compound	symmetry	functional	long-wavelength refractive index	electronic dielectric constant	refractive index at 589 nm	birefringence Δn at long wavelengths	birefringence Δn at 589 nm	E_onset (direct absorption, α = 1/μm) [eV]
Hf2N2Te	Immm	r²SCAN shifted to the HSE06 gap	2.86	8.16	3.12	0.561	0.830	2.39